Calculated properties

MACE-MPA-0 (machine-learned potential) run on L12 Co3Ti, -3.6% biaxial strain in the (111) plane, other dimensions held finished: frequency of the lowest Γ-point optical mode (negative values denote imaginary frequencies) = 176.8 cm-1
r2SCAN run on CuNi2Fe in I4/mmm finished: imaginary part of the interband dielectric function at 3 eV = 12, imaginary part of the interband dielectric function at 5 eV = 5.3
rev-vdW-DF2 run on ordered Ac2Si0.5Ge0.5I2 in P2/m, +1.2% biaxial strain in the (001) plane finished: atomic volume = 41.2 Å3/atom
r2SCAN run on Ta2SrLi2O7 in I4/mmm finished: basal-plane hole effective mass = 2.2 mₑ, effective mass of holes in the c direction = 3.9 mₑ
r2SCAN+rVV10 run on ordered CuGa0.5Al0.5Te2 in I-42m, at 600 K finished: 3rd-order/2nd-order force ratio in percent for thermal displacements with classical statistics = 29, 100 × τ_4ph⁻¹/τ_total⁻¹ for heat-carrying modes = 28, percentage of κ_lat carried by phonon coherences = 2
r2SCAN run on Bi3Ru3O11 in Pn-3, Ru 3d core level, reference: ruthenium, in space group 194 finished: Fermi-level-referenced binding energy (BE) = 280.97 eV, shift in binding energy = 0.97 eV, initial-state BE shift = 1.26 eV, BE shift due to core-hole screening = -0.28 eV
HSE06 run on lutetium trifluoride (LuF3) in P63/mmc (remark: doubtful: two programs disagree under PBEsol) finished: computed band gap = 9.75 eV
r2SCAN with HSE06 band edges run on Ag2Cd3P10 in R3m, P vacancy, site 9b at 0.18 0.82 0.24, in the growth that favours it most finished: formation energy (charge +1, Fermi level at VBM) = 0.81 eV, formation energy (charge 0, Fermi level at VBM) = 1.69 eV, formation energy (charge -1, Fermi level at VBM) = 2.84 eV
HSE06 run on calcium metaniobate (CaNb2O6) in C2/m finished: computed band gap = 5.27 eV
HSE06 run on ordered Cd0.5Zn0.5Se0.5Te0.5 in I212121, at 6 GPa finished: computed lowest direct band-gap energy E_dir = 1.825 eV
HSE06 run on B19 IrW finished: DOS within ~0.2 eV of E_F = 0.488 states/eV per atom, average band velocity magnitude at E_F = 6.473 10⁵ m/s, Hill shear modulus = 202.2 GPa, isotropic Young's modulus in the Voigt–Reuss–Hill (VRH) scheme = 514.2 GPa, Poisson's ratio (Voigt–Reuss–Hill average) = 0.271, longitudinal sound velocity v_l (polycrystalline) = 5.511 km/s
PBEsol run on HfCrF6 in I4/mmm, at 3 GPa finished: a-axis length = 5.581 Å, unit-cell edge length c = 8.375 Å, density = 4.385 g/cm³, average distance from each atom to its closest neighbor = 1.960 Å, minimum distance from Cr to its nearest neighbors = 1.960 Å, maximum first-shell bond length around chromium = 1.960 Å